Computed values

At the DFT-r2SCAN level, Ag₃IO₆ (C2/m) shows an energy above hull (E_hull) of 53 meV/atom, an atomization energy per atom of 2.88 eV per atom, a theoretical density of 6.92 g/cc and a formation energy per atom including spin-orbit coupling of -0.182 eV per atom.